Calculated properties

- monoclinic Ba2GeAs2 [P21/c]: r²SCAN+rVV10 shear modulus G 24.4 GPa, elastic modulus (E) 60.6 GPa, Poisson's ratio 0.24, density 5.29 g/cm3, bulk modulus 38.9 GPa, universal anisotropy 0.68